First-principles data

Within DFT-r2SCAN, Ba2Ir3PdSb4 [P-4m2] is found to have a formation energy of -0.66 eV/atom.